When Rb₆HgSe₄(101̄0) surface (P6₃mc) (2 Rb termination above Se) is calculated with r²SCAN+rVV10, the specific surface energy is 0.40 J m⁻². We ran r²SCAN on BiScO₄(110) surface (I4₁md) and found that its specific surface energy is 1.16 J m⁻². When the (100) surface of LiLaW2O8 (P-1) is calculated with r²SCAN, the specific surface energy is 0.48 J m⁻². We ran HSE12s on Ca₂LaIr(010) surface (Pnma) (9.6 Å film) (remark: doubtful: it includes the strain energy of another functional's geometry) and found that its specific surface energy is 0.53 J m⁻².